- Ti4GeN2 (space group P63/mmc): r2SCAN (remark: the magnetic order is undecided) net magnetic moment per formula unit 0.00 μB